tetragonal Cd₂TeSe in I-42d by r2SCAN+rVV10 => surface energy weighted by Wulff facet area fractions 0.41 J m⁻², percentage of total facet area from the dominant form in the equilibrium morphology 63 %, flatness of the equilibrium crystal habit 1.004, elongation of the Wulff shape 1, sphericity Ψ of the equilibrium particle shape 0.91, nanoparticle formation energy (size 5 nm) -0.510 eV atom⁻¹
TaPt4 in I4/m by DFT (r2SCAN) => surface energy weighted by Wulff facet area fractions 1.93 J m⁻², flatness of the equilibrium crystal habit 1, elongation of the Wulff shape 1.02, sphericity Ψ of the equilibrium particle shape 0.93, nanoparticle formation energy (size 5 nm) -0.352 eV atom⁻¹